Computed values

Within r²SCAN, CrS (space group P63/mmc) (remark: not the ground state) is found to have a total spin moment of 3.98 μB/formula unit.
K3AgU3S8 (potassium silver uranium sulfide) (space group R-3m, rhombohedral) was studied in r2SCAN+rVV10, where its net magnetic moment per formula unit equals 6.0 μB.
Within r²SCAN, Li6Cr2O7 (space group P21/c) is found to have a total spin moment of 0.00 μB per formula unit.
Y4ON3 (space group R-3m, rhombohedral) was studied in r²SCAN, where its net moment equals 0.00 μB/formula unit.
Co2MnO3 (cobalt manganese oxide) (space group Imm2, orthorhombic) was studied in r2SCAN+U, where its net moment per formula unit equals 1.00 μB.
Within r²SCAN, PmMg2Cu4Ge4 (promethium magnesium copper germanide) (space group I4/mmm, tetragonal) (remark: 4f moments left out) is found to have a net magnetic moment of 0.00 μB/formula unit.
Na3MnAgBi2 intermetallic (space group C2, monoclinic) was studied in r2SCAN+rVV10, where its magnetic moment equals 0.00 μB/formula unit.
Ca2IrInO6 (space group C2/m) was studied in GGA-PBEsol (remark: another spin order may be lower), where its net moment equals 1.90 μB/formula unit.
LaCoNb2O7Br (space group P4/mmm) was studied in HSE (remark: another spin order may be lower), where its magnetic moment equals 3.0 μB per formula unit.
Cu2CoRhO4 (copper cobalt rhodium oxide) (space group C2/m, monoclinic) was studied in r²SCAN, where its net moment equals 0.00 μB/formula unit.
Within HSE, GdAsO4 (space group I4_1/amd, tetragonal) (remark: other calculations of this phase find no net moment) is found to have a net moment of 7.00 μB per formula unit.
Within vdW-DF-cx+U, Ga2Al2Mn3YO12 (space group C2/m, monoclinic) (remark: not the ground state) is found to have a net moment of 12.0 μB per formula unit.
ThAcB4C2 (space group R-3m, rhombohedral) was studied in r²SCAN, where its total spin moment per formula unit equals 0.00 μB.
Within r²SCAN, La4PS3 (space group I4/mmm) is found to have a net moment per formula unit of 0.00 μB.
Within r²SCAN, Ti3NTe (space group Cmcm, orthorhombic) is found to have a net magnetic moment per formula unit of 0.31 μB.
HfNbMn2 intermetallic (space group P4/mmm, tetragonal) was studied in r²SCAN (remark: other calculations of this phase find no net moment), where its magnetic moment equals 0.56 μB per formula unit.
Rh3Pt6B (rhodium platinum boride) (space group R3m, rhombohedral) was studied in r²SCAN, where its net moment per formula unit equals 0.00 μB.
VAg2Cs4PS8 (space group C2, monoclinic) was studied in HSE, where its magnetic moment per formula unit equals 0.00 μB.
Within r2SCAN+rVV10, AgK2SbS3 (space group P2_13, cubic) is found to have a total spin moment per formula unit of 0.00 μB.
Ag12Te5S2 (space group P1, triclinic) was studied in GGA-PBE, where its net magnetic moment per formula unit equals 0.00 μB.
Y23ScFeSi7 (yttrium scandium iron silicide) (space group P1, triclinic) was studied in r²SCAN, where its total spin moment equals 7.90 μB per formula unit.
SrNaPO4 (space group Pnma, orthorhombic) was studied in r2SCAN+rVV10, where its total spin moment per formula unit equals 0.00 μB.
Within TM, AgCuNi2Co2Al2 (space group Cmmm, orthorhombic) (remark: another spin order may be lower) is found to have a total spin moment of 1.89 μB/formula unit.
Y2MgSe4 (space group Fd-3m) was studied in r²SCAN, where its net magnetic moment equals 0.00 μB/formula unit.